Computed values

ZnNiCa2 (P2_1/m) | DFT-r2SCAN | colour CIELAB (L*): 82 | colour CIELAB (a*): -1 | colour CIELAB (b*): 3 | colour CIELAB (C*): 3
MoTa6 (C2/m) | DFT-r2SCAN | colour CIELAB (L*): 74 | colour CIELAB (a*): 2 | colour CIELAB (b*): 0.00 | colour CIELAB (C*): 2
In3Se4 (R-3m) | r2SCAN+rVV10 | colour CIELAB (L*): 60 | colour CIELAB (a*): -3 | colour CIELAB (b*): -8 | colour CIELAB (C*): 8
Sn2AuPdBa (P4/nmm) | DFT-r2SCAN | colour CIELAB (L*): 83 | colour CIELAB (a*): -2 | colour CIELAB (b*): 17 | colour CIELAB (C*): 17